With r²SCAN, we obtain for ZrSc3N [Cm] a unit cell volume of 2860 Å³ and a number of formula units Z of 30.